Computed values

## SrPt2Zn9 (space group I41/amd)
DFT-r2SCAN results
remark: metallic, and in good metals electrons carry most of the heat
bulk over shear modulus: 3.52
longitudinal sound speed: 3.84 km/s
transverse sound speed: 1.75 km/s
mean sound speed: 1.97 km/s
Debye temperature: 231 K
minimum lattice thermal conductivity: 0.64 W/(m K)

## triclinic La₅C₂Cl₉ (space group #2)
DFT-r2SCAN results
bulk over shear modulus: 2.13
longitudinal sound speed: 3.78 km/s
transverse sound speed: 2.03 km/s
mean sound speed: 2.27 km/s
Debye temperature: 231 K
minimum lattice thermal conductivity: 0.51 W/(m K)